MgIrZn₄ [P6/mmm] by r²SCAN → wavelength at the reflectance minimum 420 nm, dip reflectivity R_dip 48 %
amorphous Sn₁₈.₇Zn₁₃.₂In₇O₆₁.₁ by r²SCAN+rVV10 (remark: a learned potential made the glass) → density 6.399 g/cm³, elastic modulus 121.114 GPa, mean cation coordination number 5.409, mean bond distance 2.069 Å, E_form -1.721 eV per atom
Na₇SBr₂ [P4/mmm] by r²SCAN+rVV10 → density 1.72 g/cm³, decomposition energy ΔEd (compound minus competing phases) 170 meV/atom, E_coh 2.33 eV per atom, density of states at the Fermi level 0.20 per eV per atom
Ca₂MgPt₂ [Immm] by PBEsol + SOC → superconducting transition temperature for μ* = 0.10 0.00 K, superconducting transition temperature for μ* = 0.16 0.00 K
Rh₃In [P6₃/mmc] by r²SCAN → E_f -0.20 eV per atom
C16H8S4Se4 [P-1] by r²SCAN+rVV10 → bulk elastic modulus 12 GPa
BaMg₂P₂ [P-3m1], p-type carriers by r²SCAN + SOC → absolute Seebeck coefficient S(T = 600 K) at doping level N = 1e+18 cm⁻³ 678 μV/K, absolute Seebeck coefficient S(T = 600 K) at doping level N = 1e+19 cm⁻³ 480 μV/K, absolute Seebeck coefficient S(T = 600 K) at doping level N = 1e+20 cm⁻³ 288 μV/K, absolute Seebeck coefficient S(T = 600 K) at doping level N = 1e+21 cm⁻³ 125 μV/K
HfS₂ [R-3m], at 600 kelvin by r²SCAN+rVV10 → lattice thermal conductivity 5.8 W m⁻¹ K⁻¹, lattice thermal conductivity without isotope scattering 5.8 W m⁻¹ K⁻¹, lattice thermal conductivity at a grain size of 100 nm 3.6 W m⁻¹ K⁻¹, thermal diffusivity of the lattice 3.3 mm²/s, volumetric specific heat at constant volume 1.76 MJ/(m³ K), anharmonic phonon line width in % of frequency (heat-capacity-weighted average) 7.0
Zr(Te₁₋ₓSeₓ)₂ (x = 0.2595) [P-3m1], chemically disordered alloy by r²SCAN+rVV10 → alloy mixing energy E_mix 8.2 meV/atom, ΔH_mix/[x(1 − x)] 0.064 eV per shared site, density 5.95 g/cm³, relative excess volume V^E/V_Vegard 1.4 %
Sr2BiH2 [I4/mmm] by HSE → electronic density of states near the Fermi level (within about 0.2 eV) 0.132 states/eV per atom, elastic stiffness coefficient c11 39.59 GPa, elastic stiffness coefficient c12 46.38 GPa, elastic stiffness coefficient c13 21.05 GPa, elastic stiffness coefficient c33 62.00 GPa, elastic stiffness coefficient c44 25.70 GPa
TaAgAu₂ [P4/mmm] by r²SCAN → interband imaginary permittivity ε″ at 3 eV 8.2, interband imaginary permittivity ε″ at 5 eV 8.6
K₂PbSnCl₆ [R3] by r²SCAN+rVV10 → distance between the nearest tin and chlorine atoms 2.69 Å, distance between the nearest lead and chlorine atoms 2.77 Å, distance between the nearest potassium and chlorine atoms 3.07 Å
ScSbSe₃ [P2₁/m], at 300 kelvin by r²SCAN+rVV10 → median group velocity of heat-carrying phonons along the direction of lowest thermal conductivity 1.3 km s⁻¹, κ-weighted median phonon lifetime for transport along the least conductive direction 110 ps
K₂NaSnAs₂ [Ibam] by r²SCAN+rVV10 → occupied As 4s band centre relative to EF -10.66 eV, As 4p orbital occupancy per atom 4.2, occupied As 4p band centre relative to EF -2.50 eV
C10H8Br2N2Zn [C2/c] by r²SCAN+rVV10 shifted to the HSE06 gap → static refractive index n(0) 1.83, electronic contribution to the dielectric constant 3.34, RI at 589 nm 1.89, Δn(λ → ∞) 0.359, birefringence value (Δn) at λ = 589 nm 0.433, Abbe number (νd) 17
Sr10Bi4O3 [I4/mmm] by r²SCAN+rVV10 → Bi 6s orbital occupancy per atom 1.8, occupied Bi 6s band centre relative to EF -11.70 eV, Bi 6p orbital occupancy per atom 4.9, occupied Bi 6p band centre relative to EF -3.23 eV, O 2p orbital occupancy per atom 5.4, occupied O 2p band centre relative to EF -5.39 eV